Computed values

Ba10N5ICl4 [R-3m] by r²SCAN+rVV10 → conventional cell volume (hexagonal axes) 1684 Å³, number of formula units Z 3, volume per atom 28.06 Å³
SrMg2Sb2 [I4/mmm] by PET-OMAD-S (machine-learned potential) → conventional cell volume 283.5 Å³, number of atoms in the cell 10, volume per atom 28.35 Å³
Mg3Cu5 [C222] by DFT (LDA) → conventional cell volume (16 atoms) 213.3 Å³
BaTiS3 [Amm2] by MACE-MPA-0 (machine-learned potential) → conventional cell volume (Z = 2) 229.2 Å³
Ru2Ge3 [P-4c2] by optB88-vdW → conventional cell volume 313.8 Å³, number of atoms in the cell 20
Sb6TeO12 [R-3] by SevenNet-l3i5 (machine-learned potential) → conventional cell volume (hexagonal axes, Z = 3) 995.7 Å³, volume per atom 17.47 Å³
Ca3Ag2In [P4/mmm] by DFT (r2SCAN) → conventional cell volume 156.5 Å³, number of atoms in the cell 6, volume per atom 26.08 Å³
Y2MgGe2 [Cmmm] by DFT (r2SCAN) → conventional cell volume (10 atoms) 232.7 Å³, volume per atom 23.27 Å³
CsRbCu2Se2 [Amm2] by r²SCAN+rVV10 → conventional cell volume 405.2 Å³, number of formula units Z 2
SrAgSb [P-6m2] by PBEsol+D3(BJ) → conventional cell volume (9 atoms) 234.4 Å³, volume per atom 26.05 Å³
Sc4SnSiS2 [I-4m2] by hybrid DFT (HSE06) → conventional cell volume 326.7 Å³, number of formula units Z 2, volume per atom 20.42 Å³
TiPtS2Se2 [C2/m] by DFT (LDA) → conventional cell volume (12 atoms) 230.0 Å³